Simulation summary

r2SCAN meta-GGA predicts that Mn4Se5S (C2/m) has a modulus of rigidity of 25.5 GPa, a Young's modulus E of 65.3 GPa, a Poisson's ratio (μ) of 0.28, a density of 5.13 g cm⁻³, a hydrostatic bulk modulus of 47.4 GPa and a universal anisotropy factor AU of 0.68.